First-principles data

Sc₆CoAl₃ in #11; r2SCAN; number of electrons in occupied 3d states per Sc atom 1.9; mean energy of the filled scandium 3d states measured from the Fermi level -1.42 eV; number of electrons in occupied 3d states per Co atom 7.8; mean energy of the filled cobalt 3d states measured from the Fermi level -2.09 eV; number of electrons in occupied 3p states per Al atom 2.6; mean energy of the filled aluminum 3p states measured from the Fermi level -2.24 eV
Ca₂Mg₃Pt₂Ga in #8; r2SCAN; number of electrons in occupied 5d states per Pt atom 9.4; mean energy of the filled platinum 5d states measured from the Fermi level -3.36 eV; number of electrons in occupied 4s states per Ga atom 1.6; mean energy of the filled gallium 4s states measured from the Fermi level -6.24 eV; number of electrons in occupied 4p states per Ga atom 2.9; mean energy of the filled gallium 4p states measured from the Fermi level -2.59 eV
GdGa₆ in #125; r2SCAN; number of electrons in occupied 4p states per Ga atom 2.0; mean energy of the filled gallium 4p states measured from the Fermi level -3.85 eV
NiPd₃Zn in #15; r2SCAN; number of electrons in occupied 3d states per Ni atom 8.7; mean energy of the filled nickel 3d states measured from the Fermi level -1.97 eV; number of electrons in occupied 4d states per Pd atom 9.4; mean energy of the filled palladium 4d states measured from the Fermi level -2.87 eV; number of electrons in occupied 3d states per Zn atom 10; mean energy of the filled zinc 3d states measured from the Fermi level -7.13 eV
La₂Y₃Ag₃ in #71; r2SCAN; number of electrons in occupied 4d states per Ag atom 9.7; mean energy of the filled silver 4d states measured from the Fermi level -5.18 eV
MgAl₂Te₄ in #82; r²SCAN+rVV10; number of electrons in occupied 3p states per Al atom 1.8; number of electrons in occupied 5s states per Te atom 1.7; DOS-weighted average of E − E_VBM over occupied Te 5s states -10.50 eV; number of electrons in occupied 5p states per Te atom 4.6; DOS-weighted average of E − E_VBM over occupied Te 5p states -1.84 eV
Sr₂CoN₂ in #12; r2SCAN; number of electrons in occupied 3d states per Co atom 7.4; DOS-weighted average of E − E_VBM over occupied Co 3d states -2.62 eV; number of electrons in occupied 2p states per N atom 4.6; DOS-weighted average of E − E_VBM over occupied N 2p states -2.91 eV
Mg3PdPt2Ga3 in P-62m; r2SCAN; number of electrons in occupied 4p states per Ga atom 2.5; mean energy of the filled gallium 4p states measured from the Fermi level -3.39 eV
AgIrS₂ in #13; r2SCAN; number of electrons in occupied 4d states per Ag atom 9.8; DOS-weighted average of E − E_VBM over occupied Ag 4d states -4.11 eV; number of electrons in occupied 5d states per Ir atom 7.6; DOS-weighted average of E − E_VBM over occupied Ir 5d states -2.84 eV; number of electrons in occupied 3p states per S atom 4.5; DOS-weighted average of E − E_VBM over occupied S 3p states -4.39 eV
KEuP4O12 in P21/c; r2SCAN; number of electrons in occupied 3p states per K atom 6.0; DOS-weighted average of E − E_VBM over occupied K 3p states -11.08 eV; number of electrons in occupied 5d states per Eu atom 1.1; DOS-weighted average of E − E_VBM over occupied Eu 5d states -3.51 eV; number of electrons in occupied 4f states per Eu atom 6.1; DOS-weighted average of E − E_VBM over occupied Eu 4f states -0.72 eV
Zn9Mn3(PO4)8 in P-1; r²SCAN+U; number of electrons in occupied 2p states per O atom 5.2; DOS-weighted average of E − E_VBM over occupied O 2p states -4.19 eV
Cr₂Am(P₂O₇)₂ in #2; r²SCAN+U; number of electrons in occupied 3p states per P atom 1.0; DOS-weighted average of E − E_VBM over occupied P 3p states -9.05 eV; number of electrons in occupied 2p states per O atom 4.8; DOS-weighted average of E − E_VBM over occupied O 2p states -6.81 eV
Rb₂AgICl₄ in #15; r²SCAN+rVV10; number of electrons in occupied 4p states per Rb atom 6.0; DOS-weighted average of E − E_VBM over occupied Rb 4p states -9.54 eV; number of electrons in occupied 4d states per Ag atom 9.8; DOS-weighted average of E − E_VBM over occupied Ag 4d states -1.73 eV; number of electrons in occupied 5p states per I atom 4.8; DOS-weighted average of E − E_VBM over occupied I 5p states -1.30 eV
Ag₄SbTe in #123; r2SCAN; number of electrons in occupied 4d states per Ag atom 9.9; mean energy of the filled silver 4d states measured from the Fermi level -4.58 eV; number of electrons in occupied 5s states per Sb atom 1.7; mean energy of the filled antimony 5s states measured from the Fermi level -9.68 eV; number of electrons in occupied 5p states per Sb atom 4.0; mean energy of the filled antimony 5p states measured from the Fermi level -3.01 eV
Cs₃AcSb₂O₆ in #164; r²SCAN+rVV10; number of electrons in occupied 5s states per Sb atom 1.3; DOS-weighted average of E − E_VBM over occupied Sb 5s states -6.25 eV; number of electrons in occupied 5p states per Sb atom 1.8; DOS-weighted average of E − E_VBM over occupied Sb 5p states -2.79 eV; number of electrons in occupied 2p states per O atom 5.0; DOS-weighted average of E − E_VBM over occupied O 2p states -1.86 eV
V₂WRu₃ in #123; r2SCAN; number of electrons in occupied 3d states per V atom 3.8; mean energy of the filled vanadium 3d states measured from the Fermi level -2.97 eV; number of electrons in occupied 5d states per W atom 4.8; mean energy of the filled tungsten 5d states measured from the Fermi level -2.94 eV; number of electrons in occupied 4d states per Ru atom 7.3; mean energy of the filled ruthenium 4d states measured from the Fermi level -3.45 eV